Simulation summary

| Formula | Symmetry | System | Method | Result |
|---|---|---|---|---|
| PbSnO3 | Fd-3m | - | r2SCAN meta-GGA | Vzz(Pb) 29.6 ×10²¹ V/m²; EFG asymmetry (Pb) 0.00; Vzz(Sn) 6.37 ×10²¹ V/m²; EFG asymmetry (Sn) 0.00; Vzz(O) -5.96 ×10²¹ V/m²; EFG asymmetry (O) 0.23 |
| monoclinic Y5CuSe4 | C2/m, monoclinic | - | r2SCAN meta-GGA | lightness (L*) 67; CIE a* 5; CIE b* 25; colour coordinate C* (CIELAB) 25 |
| La2PdSn2 | C2/m | - | r2SCAN meta-GGA | lanthanum 5d density of states at the Fermi energy per eV per lanthanum atom 0.90; lanthanum 4f density of states at the Fermi energy per eV per lanthanum atom 0.077; palladium 4d density of states at the Fermi energy per eV per palladium atom 0.18; tin 5s density of states at the Fermi energy per eV per tin atom 0.018; tin 5p density of states at the Fermi energy per eV per tin atom 0.29 |
| tetragonal SrCaSe2 | P4/nmm, tetragonal | hydrogen interstitial | r²SCAN+rVV10 with HSE06 band edges | (+/-) level relative to the valence band maximum 1.62 eV; (+/-) level's depth below the conduction band minimum 1.38 eV |
| GaAlP2 | C2/m | - | PET-OMAD-S (machine-learned potential) | ΔEf -0.3 eV atom⁻¹ |
| cubic Fe2Pt2O7 | Fd-3m, cubic | - | HSE06 hybrid DFT | computed energy gap 2.7 eV |
| Ca2PtZn7 | P-4m2 | - | r2SCAN meta-GGA | Vzz(Ca) 0.59 ×10²¹ V/m²; EFG asymmetry (Ca) 0.01; size of the Ca NMR quadrupolar coupling CQ 0.587 MHz; Ca NQR frequency ν_NQR (highest line) 0.126 MHz |
| PaTi4S8 | R-3m | - | HSE06 hybrid DFT | computed spin-resolved band gap (one channel) 1.06 eV |
| monoclinic Ba5SrTe2Se4 | C2/m, monoclinic | - | HSE06 hybrid DFT | ρ 4.928 g/cm^3; ⟨dNN⟩ 3.311 Å; lattice parameter a 24.72 Å; unit cell dimension b 4.737 Å; cell parameter along the c axis 8.209 Å; cell angle beta (conventional cell) 109.4 degrees |
| tetragonal Ta4FeGe | P4/mcc, tetragonal | - | r2SCAN meta-GGA | Vzz(Ge) 10.6 ×10²¹ V/m²; EFG asymmetry (Ge) 0.01; size of the Ge NMR quadrupolar coupling CQ 50.2 MHz; Ge NQR frequency ν_NQR (highest line) 8.37 MHz |
| monoclinic NiRhCu3 | Cc, monoclinic | - | r2SCAN meta-GGA | nickel 3d density of states at the Fermi energy per eV per nickel atom 1.18; rhodium 4d density of states at the Fermi energy per eV per rhodium atom 1.40; copper 3d density of states at the Fermi energy per eV per copper atom 0.17 |
| Ba2TaAs3 | Cmcm | at 300 K | r²SCAN+rVV10 | frequency at which the normalised accumulated lattice thermal conductivity reaches 50% 45 1/cm; frequency at which the normalised accumulated lattice thermal conductivity reaches 90% 106 1/cm |
| monoclinic LaAmCl4 | C2/c, monoclinic | - | r²SCAN+rVV10 | ΔEf -2.6 eV atom⁻¹ |
| trigonal BaLuHO2 | P3221, trigonal | - | r²SCAN+U ΔSCF, scaled to measurement | estimated position of the lowest-energy 4f–5d absorption of trivalent cerium 2.36 eV |
| SrMgGa3 | Cmcm | - | r2SCAN meta-GGA | real part of the dielectric function at 633 nm 0.97; imaginary permittivity ε″ at 633 nm 17 |
| Y3HfRu4 | P4/mmm | - | r2SCAN meta-GGA | ⟨V_Bader⟩(Y) 14.2 Å3; ⟨V_Bader⟩(Hf) 13.4 Å3; ⟨V_Bader⟩(Ru) 23.6 Å3 |